Calculated properties

1. zircon-type ZrSiO4, (100) facet: r²SCAN adsorption energy of H on an anion 1.43 eV
2. titanite-type CaGe2O5 in C2/c, missing O atom (v_{O}), on the 4e position, fractional coordinates 0, 0.07, 0.25: HSE (remark: further charges may be stable) transition level above valence band (+2/0) 3.03 eV, transition level below conduction band (+2/0) 1.60 eV, transition level above valence band (0/-2) 4.12 eV, transition level below conduction band (0/-2) 0.51 eV
3. Na2PtC2 in P-3m1: r2SCAN+SOC (remark: The undoped crystal's own electrons and holes change the coefficient by 10 μV/K or more up to 10¹⁹ per cm³ at 300 K, up to 10²⁰ at 600 K and up to 10²⁰ at 900 K, and the second set's often at heavier doping and lower temperature too. Those values, of which some even have their sign reversed, hang on the gap, and on giving electrons and holes the same relaxation time. r2SCAN usually makes a gap too narrow. HSE06 gives these bands a gap of 0.62 eV) undoped Seebeck coefficient (300 K) -156 μV/K, undoped Seebeck coefficient (600 K) -68 μV/K, undoped Seebeck coefficient (900 K) -42 μV/K
4. Bi2InO4F in C2/m, (001)-plane biaxial strain: -1.6%: LDA computed smallest direct gap 2.302 eV
5. PdVO4 in I41md: HSE computed least direct gap 1.78 eV
6. amorphous Zr0.63N0.37: r²SCAN (remark: a learned potential made the glass; some cells are partly ordered; this method failed its lab check) total thermal conductivity at 300 K 3.35 W/(m K), electronic thermal conductivity at 300 K 2.74 W/(m K), vibrational thermal conductivity at 300 K 0.60 W/(m K)
7. ScRhP in P2_1/m: r²SCAN colour CIELAB (L*) 74, colour CIELAB (a*) -2, colour CIELAB (b*) -1, colour CIELAB (C*) 2
8. amorphous Sb0.48Te0.31Ge0.13Ga0.08: r2SCAN with HSE06's shift (remark: a learned potential made the glass; this method failed a lab check: Tauc gap, between like materials) computed Tauc gap 0.342 eV
9. LaPd2Al3 in P6/mmm, neutral Al vacancy, 36-atom cell: r²SCAN density of states within about 0.4 eV of the Fermi level 0.471 states/eV per atom
10. Sr2AgBi in P4/mmm, initial space group P4/mmm, form 1: r²SCAN density of states within about 0.2 eV of the Fermi level 0.495 states/eV per atom, mean Fermi velocity 6.700 10⁵ m/s
11. Y2Ni2Au in P4/mbm: r²SCAN shear modulus 34.8 GPa, Young's modulus 93.4 GPa, Poisson ratio 0.34, density 8.70 g/cm³, hydrostatic bulk modulus 98.0 GPa, universal anisotropy index 0.12
12. 2H-WS2, positive charge carriers (holes): r2SCAN+SOC (remark: The undoped crystal's own electrons and holes change the coefficient by 10 μV/K or more up to 10¹⁸ per cm³ at 900 K, and the second set's often at heavier doping and lower temperature too. Those values hang on the gap, and on giving electrons and holes the same relaxation time. r2SCAN usually makes a gap too narrow. HSE06 gives these bands a gap of 1.51 eV) highest power factor over relaxation time (with a coefficient of at least 100 microvolt per K, 300 K) 3.2 ×10¹⁰ W/(m K² s), highest power factor over relaxation time (with a coefficient of at least 100 microvolt per K, 600 K) 10 ×10¹⁰ W/(m K² s), highest power factor over relaxation time (with a coefficient of at least 100 microvolt per K, 900 K) 20 ×10¹⁰ W/(m K² s)
13. Rb2Hf3OF12 in R-3m, T/K = 600: r²SCAN cubic forces at classical thermal displacements percent of harmonic 22, four phonon percent of heat carrying phonons scattering 16, tunnelling percent of conductivity 55
14. CaO_x-layered amorphous SiO2/largely crystalline HfO2 stack at a cation areal density of 3.6×10¹⁴ cm⁻²: r2SCAN with HSE06's opening (remark: a learned potential made the glass; this method failed its lab check) computed slab gap 4.924 eV
15. NbPd4In in C2/m: r²SCAN volume 16.0 Å³ per atom
16. PbRe2O8 in P31m: r²SCAN mean Bader charge (Pb) 1.63 e, mean Bader charge (Re) 2.96 e, mean Bader charge (O) -0.94 e
17. NiRhPd2 in Cm: r²SCAN magnetisation 0.56 T, spin polarisation at Fermi level -50 %
18. AgCuSb in F-43m, -4.5% (001) biaxial strain, out-of-plane dimension fixed: r²SCAN lowest optical phonon at the zone centre (negative if imaginary) 121.3 cm⁻¹
19. KNaCdSnS4 in I-4: GGA-PBEsol bulk modulus 26 GPa
20. K2TlGaO4 in I-4: HSE computed least direct gap 2.80 eV, computed band gap with spin-orbit coupling 2.80 eV
21. BeCu2Cl4 in I-42m, at p = 4 GPa: HSE03 lowest optical phonon at the zone centre (negative if imaginary) 59.56 cm⁻¹
22. HfGe2O6 in C2/c, (11-1) facet: r²SCAN surface energy 0.88 J/m²
23. YbAg2Si2 in Fmmm: r²SCAN (remark: doubtful) density of states within about 0.4 eV of the Fermi level 2.358 states/eV per atom, highest zone-centre vibration of the computed cell 482.8 cm⁻¹
24. Sr2HfZrAs4 in P2/m: r²SCAN mean Bader charge (Sr) 1.39 e, mean Bader charge (Hf) 1.89 e, mean Bader charge (Zr) 1.85 e, mean Bader charge (As) -1.63 e